Calculated properties

Within r2SCAN, Y2Ni5Cu5 in Pmmm is found to have an interband imaginary permittivity ε″ at 3 eV of 9.9 and an interband imaginary permittivity ε″ at 5 eV of 5.8.

Within r2SCAN, Zr8Al2C3N3 in #164 is found to have an interband imaginary permittivity ε″ at 0.5 eV of 52, an interband imaginary permittivity ε″ at 0.75 eV of 46, an interband imaginary permittivity ε″ at 1 eV of 33, an interband imaginary permittivity ε″ at 1.25 eV of 23, an interband imaginary permittivity ε″ at 1.5 eV of 22 and an interband imaginary permittivity ε″ at 2 eV of 24.

Within r2SCAN, Sc4Al3 in P6/mmm is found to have an interband imaginary permittivity ε″ at 3 eV of 6.6 and an interband imaginary permittivity ε″ at 5 eV of 11.

intermetallic La3Cu4Zn2 in #12 was studied in r2SCAN, where its interband imaginary permittivity ε″ at 3 eV equals 7.9 and its interband imaginary permittivity ε″ at 5 eV equals 5.3.

Within r2SCAN, CuAu3Zn in C2/c is found to have an interband imaginary permittivity ε″ at 0.5 eV of 51, an interband imaginary permittivity ε″ at 0.75 eV of 33, an interband imaginary permittivity ε″ at 1 eV of 21, an interband imaginary permittivity ε″ at 1.25 eV of 11, an interband imaginary permittivity ε″ at 1.5 eV of 5.4 and an interband imaginary permittivity ε″ at 2 eV of 3.0.

Within r2SCAN, Ti2MoCo in Fm-3m is found to have an interband imaginary permittivity ε″ at 3 eV of 28 and an interband imaginary permittivity ε″ at 5 eV of 11.

MoNiRu2 in P4/mmm was studied in r2SCAN, where its interband imaginary permittivity ε″ at 0.5 eV equals 52, its interband imaginary permittivity ε″ at 0.75 eV equals 92, its interband imaginary permittivity ε″ at 1 eV equals 92, its interband imaginary permittivity ε″ at 1.25 eV equals 72, its interband imaginary permittivity ε″ at 1.5 eV equals 65 and its interband imaginary permittivity ε″ at 2 eV equals 53.

MgHf2Ti3N6 in C2/m was studied in r2SCAN, where its interband imaginary permittivity ε″ at 0.5 eV equals 53, its interband imaginary permittivity ε″ at 0.75 eV equals 48, its interband imaginary permittivity ε″ at 1 eV equals 30, its interband imaginary permittivity ε″ at 1.25 eV equals 14, its interband imaginary permittivity ε″ at 1.5 eV equals 9.9 and its interband imaginary permittivity ε″ at 2 eV equals 5.1.